C2H6K3O8P (P-1) / r2SCAN+rVV10 and r2SCAN / strongest infrared line: 3178 cm-1 / strongest infrared line's intensity: 1806 km/mol / total infrared intensity: 11938 km/mol / highest polar longitudinal frequency: 3578 cm-1
WMoSe4 (Cmm2) / r2SCAN+rVV10 and r2SCAN / strongest infrared line: 287 cm-1 / strongest infrared line's intensity: 44.2 km/mol / total infrared intensity: 128 km/mol / highest polar longitudinal frequency: 343 cm-1
defect chalcopyrite zinc selenogallate / DFT-r2SCAN / strongest infrared line: 234 cm-1 / strongest infrared line's intensity: 430 km/mol / total infrared intensity: 1348 km/mol / highest polar longitudinal frequency: 273 cm-1
BiO(NO3) (Aem2) / r2SCAN+rVV10 and r2SCAN / strongest infrared line: 1576 cm-1 / strongest infrared line's intensity: 1174 km/mol / total infrared intensity: 4811 km/mol / highest polar longitudinal frequency: 1641 cm-1